First-principles data

r²SCAN gives a (111)-oriented orthorhombic LaTaON2 surface (No. 33) a surface energy of 1.68 J/m².
r²SCAN predicts that the (0001) surface of Li2VMo3N6 (P6322) has a surface energy of 2.28 J/m².